Within optB88-vdW, Pd₃TeSe in No. 146 is found to have a unit cell volume (hexagonal axes, Z = 3) of 308.2 Å³ and a volume per atom of 20.55 Å³.